Within r2SCAN+U, BaMnSnF6 (No. 143) is found to have a θ_CW of -2.0 K.
Within r2SCAN+rVV10, Na2MnHf2Te6 (No. 12) is found to have a θ_CW of -25 K.
SnNbF6 (No. 12) was studied in DFT-r2SCAN, where its θ_CW equals 0.26 K.
Within r2SCAN+U, Rb2NaCoF6 (No. 71) is found to have a θ_CW of -5.7 K.
Gd2H2I3Cl (P3m1) was studied in r2SCAN+rVV10, where its θ_CW equals -15 K.
RbGd(SeO4)2 (No. 12) was studied in DFT-r2SCAN, where its θ_CW equals -0.43 K.
Within r2SCAN+U, Hg2NiTeO6 (R-3) is found to have a θ_CW of -38 K.
VNi (No. 51) was studied in DFT-r2SCAN (remark: The state that began with all its spins parallel has moments of quite other sizes, and lies 51 meV per spin above this order in r2SCAN, which is far less than in the model. So its spins don't follow the model, and none of these values can be relied on), where its θ_CW equals -279 K.
Within DFT-r2SCAN, Sr2FeNbO6 (No. 14) is found to have a θ_CW of -154 K.
Al2CrO5 (Cmcm) was studied in r2SCAN+U, where its θ_CW equals 7.6 K.
Within DFT-r2SCAN, Ca8Ru3N8 (No. 12) is found to have a θ_CW of -86 K.
Within r2SCAN+U, SrCu(TeO3)2 (No. 15) is found to have a θ_CW of -13 K.
Li4CrSnO6 (No. 5) was studied in r2SCAN+U, where its θ_CW equals 12 K.
PbOsF7 (P-1) was studied in r2SCAN+rVV10, where its θ_CW equals -7.4 K.
MnNbCl6 (C2/c) was studied in r2SCAN+U+rVV10, where its θ_CW equals -9.1 K.